* melt-quenched amorphous 92HfO2-8GeO2 (mol%): r²SCAN (remark: a learned potential made the glass) ε(0) 18.167
* melt-quenched amorphous 22SiO2-78TeO2 (mol%): r²SCAN (remark: a learned potential made the glass) ε(0) 16.931
* melt-quenched amorphous 47.1Al2O3-52.9ZnO (mol%): r²SCAN (remark: a learned potential made the glass) ε(0) 9.392
* melt-quenched amorphous 68.4SiO2-31.6Al2O3 (mol%): r²SCAN (remark: a learned potential made the glass) ε(0) 5.675
* melt-quenched amorphous 47.1Ta2O5-21La2O3-31.9HfO2 (mol%): r²SCAN (remark: a learned potential made the glass) ε(0) 19.037
* amorphous Ge18In16Te35S31: r²SCAN (remark: a learned potential made the glass) ε(0) 20.2
* melt-quenched amorphous 92.5SiO2-4.8Al2O3-2.7P2O5 (mol%): r²SCAN (remark: a learned potential made the glass) ε(0) 4.007
* melt-quenched amorphous Si0.39Al0.28Y0.25B0.08O0.694N0.667: r²SCAN (remark: a learned potential made the glass) ε(0) 11.313
* melt-quenched amorphous 41.1Al2O3-20.2Y2O3-38.7HfO2 (mol%): r²SCAN (remark: a learned potential made the glass) ε(0) 13.992
* amorphous In55Ga45 oxide: r²SCAN (remark: a learned potential made the glass) ε(0) 14.331
* melt-quenched amorphous B0.53Mg0.31Si0.16O1.09N0.223: r²SCAN (remark: a learned potential made the glass) ε(0) 6.282
* melt-quenched amorphous 50.4Ta2O5-45ZrO2-4.7La2O3 (mol%): r²SCAN (remark: a learned potential made the glass) ε(0) 19.515
* melt-quenched amorphous 50Al2O3-50B2O3 (mol%): r²SCAN (remark: a learned potential made the glass) ε(0) 6.185
* amorphous Si64Al19Li17 oxide: r²SCAN (remark: a learned potential made the glass) ε(0) 5.44
* melt-quenched amorphous 43.4Ta2O5-26.4HfO2-11.6Al2O3-18.6ZrO2 (mol%): r²SCAN (remark: a learned potential made the glass) ε(0) 15.979
* melt-quenched amorphous Ge21Sb18Te61: r²SCAN (remark: a learned potential made the glass) ε(0) 43.398